Computed values

PdPt2P6 [Pbca, orthorhombic] | r2SCAN+rVV10 | total spin moment: 0.00 μB/formula unit
spinel MgGa2O4 | r2SCAN+rVV10 | net magnetic moment per formula unit: 0.00 μB
VAl8 [I4/mmm] | PBEsol+SOC (remark: other calculations of this phase find no net moment) | net moment: 0.90 μB per formula unit
BaCu2As2 [P-3m1, trigonal] | r²SCAN | magnetic moment: 0.00 μB per formula unit
rock-salt SrSe [Fm-3m, cubic] | HSE06 | net magnetic moment: 0.00 μB per formula unit
La5Cu5O13 [P4/m, tetragonal] | r²SCAN | net moment: 0.00 μB per formula unit
Ti4Co2AgIn4 [P2/m, monoclinic] | r²SCAN | total spin moment per formula unit: 0.00 μB
TaSeBr [C2/m, monoclinic] | vdW-DF-cx | net moment per formula unit: 0.00 μB
LiMnBi2 [P4/nmm, tetragonal] | r²SCAN (remark: not the ground state) | total magnetic moment: 3.89 μB per formula unit
Ca2(O2)F2 [C2/m, monoclinic] | r²SCAN | magnetic moment per formula unit: 0.00 μB
Nb6Fe7 [R-3m, rhombohedral] | r²SCAN (remark: other calculations of this phase find no net moment) | magnetic moment: 14.57 μB per formula unit
Cs3HS2O8 [C2/m, monoclinic] | r²SCAN | magnetic moment: 0.00 μB per formula unit